1. LuNiSi (space group P-62m): r2SCAN total magnetic moment 0.00 μB per formula unit
2. Mn₆NiBi₂ (space group No. 189): PBEsol (remark: doubtful) magnetic moment per formula unit 0.21 μB